Simulation summary

As2TeSe2 (R-3m) by r2SCAN+rVV10 => calculated electronic band gap 0.33 eV; vs measured: As2TeSe2 (amorphous): optical gap = 1.01 eV (optical absorption edge)
HfZrVS6 (hafnium zirconium vanadium sulfide) (R3) by optB88-vdW => calculated electronic band gap 0.00 eV
CdO (P63mc), at 8 GPa by r2SCAN0 => calculated electronic band gap 1.88 eV; vs measured: CdO (Fm-3m) at ambient pressure: optical gap = 2.5 eV
Rb3K3SrI8 (rubidium potassium strontium iodide) (R-3m) by hybrid DFT (HSE06) => calculated electronic band gap 5.06 eV
Cu2MgSnS4 (I-42m) by hybrid DFT (HSE06) => calculated electronic band gap 1.51 eV; vs measured: band gap = 1.6 eV
Rb2AgAuCl6 (rubidium silver gold chloride) (I4/mmm) by r2SCAN+rVV10 => calculated electronic band gap 0.33 eV
BaSb2B4O12 (C2/c) by hybrid DFT (HSE06) => calculated electronic band gap 5.48 eV
Rb-Li-Ag-Bi compound Rb3LiAg2Bi2 (Pm) by DSH => calculated electronic band gap 1.17 eV
GaGe2P (I-42d) by hybrid DFT (HSE06) => calculated electronic band gap 1.05 eV
CsK3Sn2Cl8 (cesium potassium tin chloride) (P1) by hybrid DFT (HSE06) => calculated electronic band gap 3.85 eV
SrPdGa2 (R-3m), (11-20) surface, 10.8 Å film by HLE17 => calculated electronic band gap 0.00 eV
Te2Se, freestanding sheet, bilayer, parallel stacking, Te over Te by HSE12s (remark: doubtful: a label or description may not fit the structure that was computed) => calculated electronic band gap 0.66 eV